When intermetallic Co2IrPd in No. 166 is calculated with r2SCAN + SOC, the spin magnetisation is 1.08 T.
We ran r2SCAN + SOC on actinium magnesium iron oxide (Ac2MgFeO6) in No. 12 and found that its spin magnetisation is 0.37 T.
When Ba2Cu3O4F2 in I4/mmm is calculated with r2SCAN + SOC, the spin magnetisation is 0.07 T.
When BaMo(PO4)2 in No. 147 is calculated with r2SCAN + SOC, the spin magnetisation is 0.14 T.
When Ni7Ge in P-6m2 is calculated with r2SCAN + SOC, the spin magnetisation is 0.50 T.
We ran r2SCAN + SOC on Ti2Co3Si2 in R3m and found that its spin magnetisation is 0.13 T.
When intermetallic IrPd2Pt in No. 99 is calculated with r2SCAN + SOC, the spin magnetisation is 0.25 T.
We ran r2SCAN + SOC on intermetallic LaNi3Pt2 in No. 65 and found that its spin magnetisation is 0.21 T.
When CrNi14Pt in P4/mmm is calculated with r2SCAN + SOC, the spin magnetisation is 0.90 T.
When intermetallic MgNiPt2 in No. 65 is calculated with r2SCAN + SOC, the spin magnetisation is 0.23 T.
When tantalum manganese germanide (TaMnGe) in No. 62 is calculated with r2SCAN + SOC, the spin magnetisation is 0.57 T.
When MgCr2F12 in P-1 is calculated with r2SCAN + SOC, the spin magnetisation is 0.13 T.